manganese distannide (MnSn2) in I4/mcm, No. 140 / r2SCAN / convex hull distance ΔE_hull 49 meV/atom / E_coh per atom 3.23 eV per atom / DOS at E_F 0.36 per eV per atom / bare electronic specific heat coefficient γ 2.55 mJ/(mol K²) / ρ_calc 7.68 g/cc / formation energy E_f calculated with spin–orbit coupling (SOC) 0.019 eV per atom; vs observed: formation enthalpy -27.4 kJ/mol (tetragonal, 298 K)